Calculated properties

Crystal, Symmetry, Theory, Anisotropy constant K in PBE [MJ/m³], Anisotropy energy per magnetic atom in PBE [meV], Orbital moment of the most magnetic atom in PBE [μB]
K2TcCl6, P-3m1, PBE with spin-orbit coupling in second variation, 0.02, 0.035, -0.035